manganese bismuth telluride (Bi₂MnTe₄) (R-3m, No. 166) was studied in PBE, where its unit cell volume (hexagonal axes, 21 atoms) equals 699.7 Å³.

Within MS-PBEl, Pb₄O₂SBr₂ (C2/m, No. 12) is found to have a unit cell volume (Z = 2) of 489.3 Å³.

Within PET-OMat-S (machine-learned potential), LiCrOS (P3m1, No. 156) (remark: not the ground state) is found to have a unit cell volume (4 atoms) of 50.94 Å³.

RbTi₃PbBi₄ (P6/mmm, No. 191) was studied in r2SCAN, where its unit cell volume (Z = 1) equals 279.2 Å³.

GeMoCSn (Pmm2, No. 25) was studied in PET-OMAD-S (machine-learned potential), where its unit cell volume equals 74.72 Å³ and its number of atoms in the cell equals 4.

Within PET-OMAD-S (machine-learned potential), Ga₃AsSb₂ (I-4m2, No. 119) is found to have a unit cell volume of 318.0 Å³ and a number of atoms in the cell of 12.

Within PBEsol, Ga₅AgSeS₇ (R3m, No. 160) is found to have a unit cell volume (hexagonal axes, Z = 3) of 811.8 Å³ and a volume per atom of 19.33 Å³.

Mg₄Ni₂Be (I4/mmm, No. 139) was studied in r2SCAN+rVV10, where its unit cell volume equals 236.2 Å³, its number of formula units Z equals 2 and its volume per atom equals 16.87 Å³.

Within r2SCAN+rVV10, Rh₄Fe (I4/m, No. 87) (remark: not the ground state) is found to have a unit cell volume of 134.1 Å³ and a number of formula units Z of 2.

Fe₂In₃Ga₃S₁₂ (P6₃, No. 173) was studied in r2SCAN, where its unit cell volume equals 888.8 Å³, its number of formula units Z equals 2 and its volume per atom equals 22.22 Å³.

Within MS2, VCu (P4/mmm, No. 123) (remark: doubtful: it relaxed to a cell whose proportions differ from the given one's by over 8%) is found to have a unit cell volume (2 atoms) of 24.62 Å³.

Within r2SCAN+D3(BJ), TiRh₅ (Cmmm, No. 65) is found to have a unit cell volume (12 atoms) of 164.4 Å³.

Cu₃InTiTe₄ (P2₁/m, No. 11) was studied in r2SCAN+rVV10, where its unit cell volume (Z = 2) equals 470.5 Å³.

Within r2SCAN, half-Heusler HfCoBi is found to have a unit cell volume of 232.7 Å³ and a number of atoms in the cell of 12.

BaMg₃₀B₄₂ (P3, No. 143) was studied in r2SCAN, where its unit cell volume (73 atoms) equals 862.1 Å³.

Within RPBE, D022 HfAl3 (I4/mmm) is found to have a unit cell volume (8 atoms) of 141.9 Å³.

dinickel trioxide (Ni₂O₃) (R-3, No. 148) was studied in r2SCAN, where its unit cell volume (hexagonal axes, 30 atoms) equals 268.2 Å³.

Within r2SCAN, Y6Mg2ON (Fm-3m) is found to have a unit cell volume of 918.0 Å³ and a number of atoms in the cell of 40.

Within PET-MAD-S 1.6 (machine-learned potential), YScZnIn (F-43m, No. 216) is found to have a unit cell volume (16 atoms) of 360.9 Å³.

LaRuBN (P4/nmm, No. 129) was studied in r2SCAN, where its unit cell volume (Z = 2) equals 112.6 Å³.

BaPdAs₂ (Cmcm, No. 63) was studied in r2SCAN, where its unit cell volume equals 377.9 Å³ and its number of formula units Z equals 4.

Within r2SCAN, SrCa₃ (Imm2, No. 44) is found to have a unit cell volume of 373.4 Å³, a number of formula units Z of 2 and a volume per atom of 46.67 Å³.

iron diantimonide (FeSb₂) (Pnnm, No. 58) was studied in PBEsol, where its unit cell volume equals 115.7 Å³, its number of formula units Z equals 2 and its volume per atom equals 19.29 Å³.

Within MACE-MPA-0 (machine-learned potential), zinc telluride (ZnTe) (I4/m, No. 87) is found to have a unit cell volume of 572.4 Å³, a number of atoms in the cell of 16 and a volume per atom of 35.78 Å³.